[r2SCAN meta-GGA] MnFe₆Co₅ [Cmmm, #65]: cell volume = 277.2 Å³, number of formula units Z = 2
[r2SCAN meta-GGA] Ra₂InTaO₆ [Fm3̄m, #225]: cell volume = 592.0 Å³, number of formula units Z = 4
[r2SCAN meta-GGA] YCo2RhB [P4/mmm]: cell volume = 66.75 Å³, number of formula units Z = 1
[DFT (PBEsol)] Li₃Fe₃PtO₈ [R3̄m, #166] (remark: not the ground state): unit-cell volume (hexagonal axes) = 442.6 Å³, number of formula units Z = 3
[r2SCAN meta-GGA] NiIrZnGa [F4̄3m, #216]: unit cell volume = 205.8 Å³, number of formula units Z = 4, volume per atom = 12.86 Å³
[rMS-RPBEl] Y₄Pt₃Pd [P4/mmm, #123]: volume of the unit cell (8 atoms) = 170.5 Å³
[r2SCAN meta-GGA] CaLa₂ZrSe₆ [Pnnm, #58]: cell volume = 1036 Å³, number of atoms in the cell = 40
[r2SCAN meta-GGA] NiAs-type ScTe [P63/mmc]: cell volume = 102.8 Å³, number of atoms in the cell = 4, volume per atom = 25.70 Å³
[rev-vdW-DF2] SeS₂ [P3̄m1, #164]: unit cell volume = 62.94 Å³, number of atoms in the cell = 3
[r2SCAN meta-GGA] TiW₃C₄ [R3m, #160]: conventional cell volume (hexagonal axes, 24 atoms) = 248.4 Å³
[HSE06 hybrid DFT] Cu₃Ni [I4/mmm, #139]: cell volume = 92.10 Å³, number of atoms in the cell = 8, volume per atom = 11.51 Å³
[AM05] V5Mo3 [Cmmm]: conventional cell volume (16 atoms) = 220.3 Å³
[r2SCAN meta-GGA] TiNi2P2 [P-3m1]: conventional cell volume (5 atoms) = 66.20 Å³
[r2SCAN meta-GGA] SrMg₂Ag₃ [Cmmm, #65]: unit-cell volume (12 atoms) = 274.6 Å³, volume per atom = 22.88 Å³
[r²SCANh] PbTiO₃ [R3̄, #148]: volume of the unit cell (hexagonal axes) = 495.3 Å³, number of atoms in the cell = 30
[r²SCAN+rVV10] BaMgSnSb₂ [Cmc2₁, #36]: unit cell volume (20 atoms) = 657.2 Å³, volume per atom = 32.86 Å³